Simulation summary

Y2PtAu intermetallic [Pmc21, orthorhombic] | r²SCAN | unscreened plasma energy of free electrons: 3.45 eV | least unscreened plasma energy over polarisations: 3.05 eV | lowest plasmon: 12.40 eV | plasmonic quality −ε1/ε2 at 633 nm: 0.33 | sunlight absorbed by an opaque piece: 43 % | daylight through a 10 nm film: 40 %
Tl2GeSe3 [P-1] | TPSSh | theoretical band gap: 1.75 eV; vs expt.: band gap = 1.7 eV (triclinic)
RbMnAlTe3 [Cmcm] | r2SCAN+rVV10 | energy above hull: 43 meV/atom | cohesive energy: 3.38 eV/atom | density: 4.69 g/cm³ | formation energy with spin-orbit coupling: -0.782 eV/atom
Ba(OH)I·4H2O [P-1, triclinic] | r2SCAN+rVV10 | shear modulus: 9.1 GPa | Young's modulus: 24.7 GPa | Poisson ratio: 0.35 | density: 3.07 g/cm³ | hydrostatic bulk modulus: 27.7 GPa | universal anisotropy index: 1.1